Computed values

formula; space group; functional; remark; result; experiment
palmierite-type barium phosphate; -; r²SCAN; -; "calculated density 5.22 g/cm^3; formation energy with respect to competing phases -144 meV/atom; cohesion energy 5.89 eV/atom"; density 5.25 g/cm³
amorphous Se70Ge21P9; -; r²SCAN+rVV10; a learned potential made the glass; mass density (ρ) 4.00 g/cm^3; -
Cu2V2O7; P-1; r²SCAN+U; -; "calculated density 4.22 g/cm^3; formation energy with respect to competing phases 6 meV/atom"; Cu2V2O7 (β (ziesite), C2/c): density 3.86 g/cm³ (measured specific gravity, synthetic)
Ba2CoCuN; P4/mmm; r²SCAN; -; "calculated density 5.968 g/cm^3; average nearest-neighbor distance 2.514 Å; cell parameter a 5.708 Å; cell parameter along the c axis 3.511 Å; average Cu-site bond length (10 nearest neighbors) 3.383 Å"; -